DFT results

r²SCAN+rVV10 gives Ba$_{2}$Ni$_{2}$In in #166 an exfoliation energy of 33.9 meV Å⁻², an energy per atom required to isolate a layer from the bulk of 115 meV/atom and an E$_{exf}$ (lower-energy stacking) of 36.0 meV Å⁻².